Computed values

1. B2 OSr, (100) surface plane: r2SCAN (remark: perhaps lowered by a distortion) surface energy σ 0.6 J/m²
2. Ti6PtSb (space group Pm-3), (110) surface: r2SCAN surface energy σ 2.1 J/m²